Computed values

When CdAs₂ (cadmium diarsenide) in I4₁22, no. 98 (uniaxially strained by -2.25% along [110]) is calculated with HSE06 hybrid DFT, the frequency of the lowest Γ-point optical mode (negative values denote imaginary frequencies) is 52.81 cm-1.
When RhSbSe in P213 (at 10 GPa) is calculated with DFT (PBEsol), the frequency of the lowest Γ-point optical mode (negative values denote imaginary frequencies) is 103.3 cm-1.
We ran DFT (PBEsol) on NiCoO2 in R-3m (on the lattice of PtCoO2) and found that its frequency of the lowest Γ-point optical mode (negative values denote imaginary frequencies) is 172.8 cm-1.
We ran HSE12 on La2NiO2 in I4/mmm and found that its frequency of the lowest Γ-point optical mode (negative values denote imaginary frequencies) is 77.84 cm-1.
When C6 Mo1 Si5 in P3m1, no. 156 is calculated with PET-OMAD-S (machine-learned potential), the frequency of the lowest Γ-point optical mode (negative values denote imaginary frequencies) is 87.33 cm-1.
We ran r2SCAN meta-GGA on L12 PtAu₃ and found that its frequency of the lowest Γ-point optical mode (negative values denote imaginary frequencies) is 88.50 cm-1, its electron-phonon coupling constant λ is 0.183 and its conduction-electron mean free path at room temperature is 26.82 nm.
When Cs4Na4PoTe3 in I4mm is calculated with DFT (PBEsol), the frequency of the lowest Γ-point optical mode (negative values denote imaginary frequencies) is 36.49 cm-1.
We ran DFT (PBEsol) on La2 Ni2 O5 in P4₂/m, no. 84 and found that its frequency of the lowest Γ-point optical mode (negative values denote imaginary frequencies) is 99.91 cm-1.
When Hf2 N1 S1 in P6₃/mmc, no. 194 is calculated with DFT (PBEsol), the frequency of the lowest Γ-point optical mode (negative values denote imaginary frequencies) is 77.45 cm-1, the phonon contribution to the basal-plane electrical resistivity at room temperature is 20.39 μΩ cm, the c-axis ρe-ph at room temperature is 40.65 μΩ cm, the electron-phonon coupling constant λ is 0.647 and the conduction-electron mean free path at room temperature is 4.738 nm.
We ran MACE-MPA-0 (machine-learned potential) on Ta1 V1 W2 in Imm2, no. 44 and found that its frequency of the lowest Γ-point optical mode (negative values denote imaginary frequencies) is 138.2 cm-1.
When NiSi₂ (nickel disilicide) in Fm3̄m, no. 225 (-2.25% biaxial strain parallel to (110)) is calculated with optB86b-vdW, the frequency of the lowest Γ-point optical mode (negative values denote imaginary frequencies) is 289.8 cm-1.
When SiGe in P63mc (+1% biaxial strain in the (10-10) plane) is calculated with Tersoff (force field), the frequency of the lowest Γ-point optical mode (negative values denote imaginary frequencies) is 86.82 cm-1.
When cubic Laves phase NbCr₂ is calculated with MACE-MPA-0 (machine-learned potential), the frequency of the lowest Γ-point optical mode (negative values denote imaginary frequencies) is 147.2 cm-1.
We ran r2SCAN meta-GGA on N3 V4 in I4/mmm, no. 139 and found that its frequency of the lowest Γ-point optical mode (negative values denote imaginary frequencies) is 37.21 cm-1.
When Cd1 Cl2 F2 Rb2 in I4/mmm, no. 139 (1.5 GPa) is calculated with vdW-DF3-opt2, the frequency of the lowest Γ-point optical mode (negative values denote imaginary frequencies) is 56.62 cm-1.
When Hf1 Mo2 N2 in Immm, no. 71 is calculated with DFT (PBEsol), the frequency of the lowest Γ-point optical mode (negative values denote imaginary frequencies) is -51.73 cm-1.
When Ag2 Ga1 In1 Se1 Te3 in P1, no. 1 (2 GPa) is calculated with r2SCAN meta-GGA, the frequency of the lowest Γ-point optical mode (negative values denote imaginary frequencies) is 20.28 cm-1.
When HfS3 in P21/m (+3% uniaxial strain along [100]) is calculated with PET-OMat-S+D3(BJ) (machine-learned potential), the frequency of the lowest Γ-point optical mode (negative values denote imaginary frequencies) is 59.78 cm-1.
We ran DFT (PBEsol) on Al1 Ga2 La1 Pt1 in Imm2, no. 44 and found that its frequency of the lowest Γ-point optical mode (negative values denote imaginary frequencies) is 69.28 cm-1, its electron-phonon coupling constant λ is 0.498 and its conduction-electron mean free path at room temperature is 6.128 nm.
When Si3Sb4 in Fd-3m is calculated with PET-MAD-S 1.6 (machine-learned potential), the frequency of the lowest Γ-point optical mode (negative values denote imaginary frequencies) is 40.77 cm-1.
We ran HSE06 hybrid DFT on Ca4 Se5 Sr2 Te1 in C2, no. 5 (under +1.12% shear between [100] and [010]) and found that its frequency of the lowest Γ-point optical mode (negative values denote imaginary frequencies) is 82.25 cm-1.
When Hg1 Pb5 Se6 in C2/m, no. 12 is calculated with GFN1-xTB (tight binding), the frequency of the lowest Γ-point optical mode (negative values denote imaginary frequencies) is 35.32 cm-1.
We ran DFT (PBEsol) on paraelectric barium aluminate and found that its frequency of the lowest Γ-point optical mode (negative values denote imaginary frequencies) is 39.70 cm-1.
When BaLaPd6Au4 in Immm is calculated with MACE-MPA-0 (machine-learned potential), the frequency of the lowest Γ-point optical mode (negative values denote imaginary frequencies) is -30.94 cm-1.